DFT results

## orthorhombic ScGe$_2$(010) contact to orthorhombic Bi$_2$TeO$_6$(010)
r2SCAN+rVV10 with HSE06 band edges results
remark: this method failed a lab check: a barrier's change between two metals on one substrate
n-type barrier height: 0.68 eV
p-type barrier height: 2.28 eV

## rutile-type IrO$_2$(110) contact to orthorhombic Ag$_2$SO$_4$(111)
r2SCAN+rVV10 with HSE06 band edges results
remark: this method failed a lab check: a barrier's change between two metals on one substrate
n-type barrier height: 1.48 eV
p-type barrier height: 1.69 eV